We ran PBEsol on ordered In<sub>0.25</sub>Al<sub>0.5</sub>Ga<sub>0.25</sub>As<sub>0.5</sub>Sb<sub>0.5</sub> in Pm and found that its lowest optical phonon frequency at Γ (imaginary shown as negative) is 37.99 1/cm.
We ran MACE-MPA-0 (machine-learned potential) on ZrNbGe<sub>2</sub>Sb<sub>2</sub> in P4mm (biaxially strained by -1% in the (001) plane) and found that its lowest optical phonon frequency at Γ (imaginary shown as negative) is 102.7 1/cm.